Computed values

With PET-OMat-S (machine-learned potential), we obtain for LaCoO3 (lanthanum cobaltite) (space group Imma, no. 74) a unit cell volume of 230.6 Å³ and a number of atoms in the cell of 20. Calculations on BaAgS2 (space group P4/mmm) with GGA-PBEsol yield a unit cell volume of 100.1 Å³ and a number of formula units Z of 1. With r²SCAN, we obtain for Rb2TiF4Cl2 (space group C2/m, no. 12) a volume of the conventional unit cell of 381.4 Å³, a number of formula units Z of 2 and a volume per atom of 21.19 Å³. Calculations on rock-salt lanthanum monotelluride (space group Fm-3m, no. 225) with GGA-PBEsol yield a unit-cell volume (8 atoms) of 261.1 Å³. With GGA-PBE, we obtain for InGaNSb (space group Cm, no. 8) a unit cell volume of 166.1 Å³, a number of atoms in the cell of 8 and a volume per atom of 20.76 Å³. With GGA-PBEsol, we obtain for Ba2Bi2O2Te2S (space group C2/m) a cell volume V (Z = 2) of 493.0 Å³. With r2SCAN+rVV10, we obtain for RbHgSnTe3 (space group Cmcm, no. 63) a conventional cell volume of 823.9 Å³, a number of formula units Z of 4 and a volume per atom of 34.33 Å³. Calculations on InScAu2Si2 (space group P-6m2) with HSE yield a unit cell volume of 109.3 Å³ and a number of atoms in the cell of 6. With GGA-PBEsol, we obtain for Sn9Si7 (space group Pm, no. 6) a unit-cell volume of 443.4 Å³, a number of formula units Z of 1 and a volume per atom of 27.71 Å³. Calculations on CaCu5 (space group P6/mmm) with GGA-PBEsol yield a volume of the conventional unit cell (Z = 1) of 86.93 Å³. Calculations on AgPbTeF (space group P4/nmm, no. 129) with r²SCAN yield a unit cell volume (8 atoms) of 181.2 Å³. With SevenNet-l3i5 (machine-learned potential), we obtain for AgScGeO4 (space group I-4, no. 82) a conventional cell volume of 238.0 Å³ and a number of atoms in the cell of 14. With PET-OMat-S (machine-learned potential), we obtain for Ru2NiPtO8 (space group Immm, no. 71) a volume of the conventional unit cell (Z = 2) of 258.3 Å³. Calculations on SrCaS4 (space group P2/c, no. 13) with r2SCAN+rVV10 yield a volume of the unit cell (12 atoms) of 292.9 Å³ and a volume per atom of 24.41 Å³. With HSE, we obtain for FeHf2Si2 (space group Immm) a cell volume (Z = 2) of 153.0 Å³. Calculations on NaTiSSe (space group Pmm2) with DFT-LDA yield a volume of the unit cell (Z = 1) of 98.67 Å³. Calculations on CaTiO2S (space group P4/mmm) with GGA-PBE yield a cell volume V (Z = 1) of 75.10 Å³. With GGA-PBEsol, we obtain for LaTiIr2Ga (space group I-4m2, no. 119) a volume of the unit cell of 188.4 Å³ and a number of atoms in the cell of 10. With r²SCAN, we obtain for Bi2FeO6 (space group C2/c, no. 15) a volume of the unit cell (36 atoms) of 490.3 Å³. With r2SCAN+SOC, we obtain for La5SbP4 (space group Immm, no. 71) a unit cell volume of 587.7 Å³ and a number of atoms in the cell of 20. Calculations on CdZnPb2As4 (space group I-4, no. 82) with PET-OMAD-S (machine-learned potential) yield a unit cell volume (16 atoms) of 445.2 Å³ and a volume per atom of 27.83 Å³. Calculations on HfSH2 (space group R3m) with mBEEF yield a conventional cell volume (hexagonal axes) of 129.4 Å³ and a number of atoms in the cell of 12. With GGA-PBE, we obtain for MgZnO2 (space group Ama2, no. 40) a cell volume V (32 atoms) of 410.5 Å³. Calculations on ScMnNi4 (space group F-43m, no. 216) with GGA-PBEsol yield a volume of the conventional unit cell of 297.4 Å³ and a number of formula units Z of 4.